crystal & space group & functional & a-axis lattice thermal conductivity at 300 K (BTE, HSE06) [W/(m K)] & κ_lat along the b axis at 300 K from the phonon Boltzmann equation in HSE06 [W/(m K)] & HSE06 lattice thermal conductivity κ_lat in the c direction at 300 K from the phonon Boltzmann equation [W/(m K)] & MFP below which phonons contribute 50% of κ_lat at 300 K (HSE06, BTE) [nm] & average isotopically pure lattice thermal conductivity at 300 K (BTE, HSE06) [W/(m K)] & relative contribution of four-phonon processes to the scattering of heat-carrying modes at 300 K, from the Boltzmann transport equation with HSE06 [%] \\
\hline
spinel zinc indate & Fd-3m & HSE06 & 16.98 & 16.98 & 16.98 & 113.6 & 17.20 & 5.3 \\